DFT results

antiperovskite GaCr3N
functional: PBEsol
cell volume: 53.80 Å³
number of formula units Z: 1